Formula & Space group & Functional & Remark & Result \\
\hline
YMn3V3Ge6 & P6mm & AM05 & another spin order may be lower & magnetic moment 5.83 μB/formula unit \\
NiAu₂F₈ & C2/m, monoclinic & LDA+U+SOC & another spin order may be lower & total spin moment 1.99 μB/formula unit \\
Mn7ThO12 & P1 & r²SCAN & - & total spin moment per formula unit 3.0 μB \\
Bi2O3 & P3121 & r²SCAN & - & magnetic moment per formula unit 0.00 μB \\
Fe4P & Pm-3m & GGA-PBE & another spin order may be lower & total magnetic moment per formula unit 9.80 μB \\
indium sulfide (In₂S₃) & I4₁/amd, tetragonal & HSE & - & total magnetic moment 0.00 μB per formula unit \\
BiThTe & I4/mmm, tetragonal & GGA-PBEsol & - & M_tot per f.u. 0.00 μB \\
CrWCl₆ & P2/m, monoclinic & r2SCAN+U+rVV10 & - & net magnetic moment 0.00 μB per formula unit \\
CrAl₃ & I4/mmm, tetragonal & r²SCAN & - & total magnetic moment per formula unit 0.00 μB \\
Zr2Zn & I4/mmm & r²SCAN & - & magnetic moment 0.00 μB/formula unit \\
CaTi2O5 & Pbam & r²SCAN & - & total magnetic moment 0.00 μB/formula unit \\
BaMg₃Se₄ & I4̄2m, tetragonal & HSEsol & - & net moment 0.00 μB/formula unit \\